Simulation summary

Within PBEsol, antifluorite dimagnesium stannide is found to have a compression modulus of 44 GPa. In experiments on it, the bulk modulus is 41 GPa.